| crystal | space group | functional | result |
|---|---|---|---|
| RuFe3Zr2 | P6_3/mmc | DFT (r2SCAN) | unscreened plasma energy of free electrons 2.81 eV; least unscreened plasma energy over polarisations 2.40 eV; lowest plasmon 17.42 eV; plasmonic quality −ε1/ε2 at 633 nm 0.03; sunlight absorbed by an opaque piece 40 %; daylight through a 10 nm film 17 % |
| InTaRh2 | P4/mmm | DFT (r2SCAN) | unscreened plasma energy of free electrons 5.36 eV; least unscreened plasma energy over polarisations 4.98 eV; lowest plasmon 12.11 eV; plasmonic quality −ε1/ε2 at 633 nm 0.05; sunlight absorbed by an opaque piece 41 %; daylight through a 10 nm film 22 % |
| SrPdAuZn | R3m | DFT (r2SCAN) | unscreened plasma energy of free electrons 5.02 eV; least unscreened plasma energy over polarisations 2.74 eV; lowest plasmon 6.89 eV; plasmonic quality −ε1/ε2 at 633 nm 1.5; sunlight absorbed by an opaque piece 34 %; daylight through a 10 nm film 52 % |
| Y3SeS2 | Immm | DFT (r2SCAN) | unscreened plasma energy of free electrons 5.75 eV; least unscreened plasma energy over polarisations 4.51 eV; lowest plasmon 2.86 eV; width of clear window above plasmon 0.00 eV; plasmonic quality −ε1/ε2 at 633 nm 3.2; sunlight absorbed by an opaque piece 25 % |
| Ga12Rh6Sr | R-3m | DFT (r2SCAN) | unscreened plasma energy of free electrons 3.35 eV; least unscreened plasma energy over polarisations 3.10 eV; lowest plasmon 15.20 eV; plasmonic quality −ε1/ε2 at 633 nm 0.02; sunlight absorbed by an opaque piece 44 %; daylight through a 10 nm film 26 % |
| Mn5FeCo4 | P4/mmm | DFT (r2SCAN) | unscreened plasma energy of free electrons 3.29 eV; least unscreened plasma energy over polarisations 2.75 eV; lowest plasmon 15.53 eV; sunlight absorbed by an opaque piece 42 %; daylight through a 10 nm film 24 %; width of hyperbolic range 0.00 eV |
| AsSe | Pmma | r²SCAN+rVV10 | unscreened plasma energy of free electrons 4.08 eV; least unscreened plasma energy over polarisations 0.29 eV; lowest plasmon 5.24 eV; interband onset 0.95 eV; sunlight absorbed by an opaque piece 58 % |
| La2Rh3PdGe4 | P-4m2 | DFT (r2SCAN) | unscreened plasma energy of free electrons 3.93 eV; least unscreened plasma energy over polarisations 2.49 eV; lowest plasmon 12.80 eV; plasmonic quality −ε1/ε2 at 633 nm 0.31; sunlight absorbed by an opaque piece 41 %; daylight through a 10 nm film 40 % |
| Nb5Ti5As6 | Amm2 | DFT (r2SCAN) | unscreened plasma energy of free electrons 1.65 eV; least unscreened plasma energy over polarisations 1.59 eV; lowest plasmon 20.39 eV; plasmonic quality −ε1/ε2 at 633 nm 0.05; sunlight absorbed by an opaque piece 41 %; daylight through a 10 nm film 20 % |
| AlPtSc2 | Pmm2 | DFT (r2SCAN) | unscreened plasma energy of free electrons 3.86 eV; least unscreened plasma energy over polarisations 2.08 eV; lowest plasmon 13.48 eV; sunlight absorbed by an opaque piece 46 %; daylight through a 10 nm film 28 %; width of hyperbolic range 0.20 eV |
| Ga2InNi3 | P6/mmm | DFT (r2SCAN) | unscreened plasma energy of free electrons 5.51 eV; least unscreened plasma energy over polarisations 3.27 eV; lowest plasmon 14.02 eV; plasmonic quality −ε1/ε2 at 633 nm 0.58; sunlight absorbed by an opaque piece 36 %; daylight through a 10 nm film 33 % |
| ordered Ta0.5Nb1.5Ru | Cmmm | DFT (r2SCAN) | unscreened plasma energy of free electrons 4.41 eV; least unscreened plasma energy over polarisations 4.05 eV; lowest plasmon 14.20 eV; plasmonic quality −ε1/ε2 at 633 nm 0.11; sunlight absorbed by an opaque piece 34 %; daylight through a 10 nm film 11 % |
| Sn4AuSr | Cmcm | DFT (r2SCAN) | unscreened plasma energy of free electrons 5.16 eV; least unscreened plasma energy over polarisations 2.29 eV; lowest plasmon 12.45 eV; plasmonic quality −ε1/ε2 at 633 nm 0.25; sunlight absorbed by an opaque piece 32 %; daylight through a 10 nm film 17 % |
| In2Mg4Y | P4_2/mnm | DFT (r2SCAN) | unscreened plasma energy of free electrons 3.73 eV; lowest plasmon 11.64 eV; plasmonic quality −ε1/ε2 at 633 nm 0.35; sunlight absorbed by an opaque piece 35 %; daylight through a 10 nm film 20 %; width of hyperbolic range 0.00 eV |
| Sn2Pr | Cmmm | DFT (r2SCAN) | unscreened plasma energy of free electrons 4.38 eV; least unscreened plasma energy over polarisations 3.57 eV; lowest plasmon 13.51 eV; plasmonic quality −ε1/ε2 at 633 nm 0.19; sunlight absorbed by an opaque piece 40 %; daylight through a 10 nm film 26 % |
| Ga4Ru3Sc | Pmma | DFT (r2SCAN) | unscreened plasma energy of free electrons 4.09 eV; least unscreened plasma energy over polarisations 3.46 eV; lowest plasmon 18.85 eV; sunlight absorbed by an opaque piece 47 %; daylight through a 10 nm film 23 %; width of hyperbolic range 0.00 eV |
| AuCuPtPd | P4mm | DFT (r2SCAN) | unscreened plasma energy of free electrons 6.10 eV; least unscreened plasma energy over polarisations 5.37 eV; lowest plasmon 23.82 eV; plasmonic quality −ε1/ε2 at 633 nm 0.62; sunlight absorbed by an opaque piece 30 %; daylight through a 10 nm film 26 % |
| ZnTi2Ge3 | Amm2 | DFT (r2SCAN) | unscreened plasma energy of free electrons 4.03 eV; least unscreened plasma energy over polarisations 3.20 eV; lowest plasmon 17.77 eV; sunlight absorbed by an opaque piece 45 %; daylight through a 10 nm film 19 %; width of hyperbolic range 0.00 eV |
| PtNi3Sc4 | R-3m | DFT (r2SCAN) | unscreened plasma energy of free electrons 5.78 eV; least unscreened plasma energy over polarisations 5.73 eV; lowest plasmon 13.05 eV; plasmonic quality −ε1/ε2 at 633 nm 0.24; sunlight absorbed by an opaque piece 40 %; daylight through a 10 nm film 50 % |
| Ba3P3I2 | Pnma | r²SCAN+rVV10 | unscreened plasma energy of free electrons 1.23 eV; least unscreened plasma energy over polarisations 0.11 eV; lowest plasmon 0.81 eV; interband onset 0.99 eV; width of clear window above plasmon 0.18 eV; sunlight absorbed by an opaque piece 79 % |
| Sn3GaPd4Ca2 | P-4m2 | DFT (r2SCAN) | unscreened plasma energy of free electrons 5.30 eV; least unscreened plasma energy over polarisations 4.35 eV; lowest plasmon 12.52 eV; plasmonic quality −ε1/ε2 at 633 nm 1.4; sunlight absorbed by an opaque piece 29 %; daylight through a 10 nm film 45 % |
| Ga3Pt4IrLa2 | P-4m2 | DFT (r2SCAN) | unscreened plasma energy of free electrons 3.36 eV; least unscreened plasma energy over polarisations 2.52 eV; lowest plasmon 13.51 eV; plasmonic quality −ε1/ε2 at 633 nm 0.34; sunlight absorbed by an opaque piece 41 %; daylight through a 10 nm film 30 % |
| Ba5SrMg6 | Immm | DFT (r2SCAN) | unscreened plasma energy of free electrons 3.17 eV; least unscreened plasma energy over polarisations 3.10 eV; lowest plasmon 7.45 eV; plasmonic quality −ε1/ε2 at 633 nm 0.15; sunlight absorbed by an opaque piece 41 %; daylight through a 10 nm film 35 % |
| BaMgAgSb2 | I-4m2 | r²SCAN+rVV10 | unscreened plasma energy of free electrons 3.32 eV; least unscreened plasma energy over polarisations 2.58 eV; lowest plasmon 11.44 eV; sunlight absorbed by an opaque piece 59 %; daylight through a 10 nm film 40 %; width of hyperbolic range 0.00 eV |
| Ga2Zn2Ag2Mg | C2/m | DFT (r2SCAN) | unscreened plasma energy of free electrons 7.49 eV; least unscreened plasma energy over polarisations 5.25 eV; lowest plasmon 12.19 eV; plasmonic quality −ε1/ε2 at 633 nm 1.2; sunlight absorbed by an opaque piece 20 %; daylight through a 10 nm film 19 % |
| BiIn2Pd5 | I4/mmm | DFT (r2SCAN) | unscreened plasma energy of free electrons 5.42 eV; least unscreened plasma energy over polarisations 4.43 eV; lowest plasmon 11.40 eV; plasmonic quality −ε1/ε2 at 633 nm 0.57; sunlight absorbed by an opaque piece 35 %; daylight through a 10 nm film 33 % |
| LaMg4Ga2 | Cmmm | DFT (r2SCAN) | unscreened plasma energy of free electrons 4.82 eV; least unscreened plasma energy over polarisations 4.68 eV; lowest plasmon 12.37 eV; plasmonic quality −ε1/ε2 at 633 nm 0.27; sunlight absorbed by an opaque piece 35 %; daylight through a 10 nm film 19 % |
| AlPdCa | Imma | DFT (r2SCAN) | unscreened plasma energy of free electrons 5.12 eV; least unscreened plasma energy over polarisations 4.06 eV; lowest plasmon 12.34 eV; plasmonic quality −ε1/ε2 at 633 nm 0.75; sunlight absorbed by an opaque piece 32 %; daylight through a 10 nm film 38 % |
| InAu2Tm2 | P4/mbm | DFT (r2SCAN) | unscreened plasma energy of free electrons 4.24 eV; least unscreened plasma energy over polarisations 3.18 eV; lowest plasmon 11.86 eV; plasmonic quality −ε1/ε2 at 633 nm 0.59; sunlight absorbed by an opaque piece 36 %; daylight through a 10 nm film 36 % |
| Pt6RhNb2 | C2/m | DFT (r2SCAN) | unscreened plasma energy of free electrons 3.27 eV; least unscreened plasma energy over polarisations 2.96 eV; sunlight absorbed by an opaque piece 36 %; daylight through a 10 nm film 14 %; width of hyperbolic range 0.00 eV; mean interband ε2 from 800 to 2500 nm 59 |
| SrPtSn2 | Cmcm | DFT (r2SCAN) | unscreened plasma energy of free electrons 4.40 eV; least unscreened plasma energy over polarisations 3.43 eV; lowest plasmon 12.10 eV; sunlight absorbed by an opaque piece 46 %; daylight through a 10 nm film 32 %; width of hyperbolic range 0.00 eV |
| RhBaN | P4_2/mmc | DFT (r2SCAN) | unscreened plasma energy of free electrons 4.83 eV; least unscreened plasma energy over polarisations 0.77 eV; lowest plasmon 21.14 eV; sunlight absorbed by an opaque piece 48 %; daylight through a 10 nm film 62 %; width of hyperbolic range 0.72 eV |